Calculated properties

[r²SCAN+rVV10] amorphous 93SiO₂·7ZrO₂ (remark: a learned potential made the glass): density = 2.41 g/cm³
[DFT-PBEsol] Nb-Co-Ir compound Nb₂CoIr (P4/mmm, tetragonal): volume = 15 Å³ per atom
[DFT (r2SCAN)] MgCuSi₂As₄ (I-4, tetragonal): colour CIELAB (L*) = 62, colour CIELAB (a*) = -3, colour CIELAB (b*) = -9, colour CIELAB (C*) = 10
[r²SCAN+U] MgCrP₄O₁₂ (C2/c, monoclinic): other spins edge below the valence band top = 3.51 eV, other spins edge above the conduction band bottom = 1.27 eV
[DFT (r2SCAN)] V-Ni-Ga compound V₃NiGa₄ (Pmn2₁, orthorhombic): largest spin moment within a sphere = 1.56 μB, best other order less best altermagnet = -28 meV per magnetic atom
[DFT (r2SCAN)] Ba2Zn5Sn (Cmcm), 119Sn Mössbauer spectrum: isomer shift against CaSnO3 or SnO2 (Sn) = 1.98 mm/s, quadrupole splitting (Sn) = 0.83 mm/s, field gradient Vzz (Sn) = -9.88 ×10²¹ V/m², field gradient's asymmetry (Sn) = 0.27
[r²SCAN+D3(BJ)] double perovskite LiLa₂NbO₆, +1% biaxial strain in the (001) plane: lowest optical phonon at the zone centre (negative if imaginary) = 66.27 cm⁻¹, mean electronic relative permittivity = 4.597, long-wavelength refractive index (mean over directions) = 2.144
[DFT (r2SCAN)] MgMnMo2O8 (P2), 1 + 1 superlattice: mean distance from Mg to its 6 nearest neighbours = 2.099 Å, mean distance from Mn to its 6 nearest neighbours = 2.117 Å
[r²SCAN+rVV10] thallium yttrium plutonium telluride (Tl₃Y₂PuTe₆) (C2/m, monoclinic): mean Bader charge (Tl) = 0.50 e, mean Bader charge (Y) = 1.85 e, mean Bader charge (Pu) = 1.58 e, mean Bader charge (Te) = -1.13 e
[HSE06 with spin–orbit coupling] 3R-molybdenum diselenide: undoped Seebeck coefficient (900 K) = -114 μV/K
[DFT (r2SCAN)] Sr-Pt-Au compound Sr₈Pt₂Au₃ (Cmmm, orthorhombic): reflectance (450 nm) = 40 %, reflectance (550 nm) = 57 %, reflectance (633 nm) = 65 %, reflectance (650 nm) = 66 %
[DFT (r2SCAN)] Sr-Rh-Pt compound Sr₆Rh₂Pt (P-31m, trigonal): permittivity at 633 nm (ε1) = -3.5, permittivity at 633 nm (ε2) = 9.7